DFT results

| compound | space group | case | functional | result |
|---|---|---|---|---|
| Eu1 Ge3 Rh1 | I4mm, tetragonal | - | DFT-r2SCAN | mean Bader charge (Eu) 1.39 e; mean Bader charge (Rh) -0.89 e; mean Bader charge (Ge) -0.16 e |
| Co1 Fe1 Ga1 O7 Sc2 | P6₃mc, hexagonal | - | r2SCAN+U | largest atomic moment 3.80 μB; magnetisation 0.00 T; lead of parallel spins over the best other order -128 meV per magnetic atom |
| Ca8 Sb5 Te1 | I4̄, tetragonal | - | r2SCAN+rVV10 | shear modulus 23.6 GPa; Young's modulus 59.8 GPa; Poisson ratio 0.27; density 4.19 g/cm³; hydrostatic bulk modulus 43.0 GPa; universal anisotropy index 0.32 |
| AgZnCr4S8 | F-43m | - | DFT-r2SCAN | mean on site force constant (Ag) 91 N/m; mean on site force constant (Zn) 92 N/m; mean on site force constant (Cr) 162 N/m; mean on site force constant (S) 144 N/m |
| Cd2 Na4 O10 Si3 | C2/c, monoclinic | at 300 kelvin | DFT-r2SCAN | lattice thermal conductivity 2.3 W/(m K); isotopically pure lattice thermal conductivity 2.3 W/(m K); lattice thermal conductivity in 100 nm grains 1.8 W/(m K); lattice thermal diffusivity 0.99 mm²/s; isochoric heat capacity 2.29 MJ/(m³ K); heat capacity weighted anharmonic linewidth percent of frequency 3.1 |
| B1 N1 Nd1 | Cmcm, orthorhombic | - | DFT-r2SCAN | bulk modulus 155 GPa |
| Gd1 Rb2 S4 Y1 | P3̄m1, trigonal | - | r2SCAN+rVV10 | hole mass (in the ab plane) 0.81 m_e; hole mass (along c) 36 m_e |
| Ac1 Cu1 O2 | R3̄m, rhombohedral | - | r2SCAN+rVV10 | net magnetic moment 0.00 μB/atom |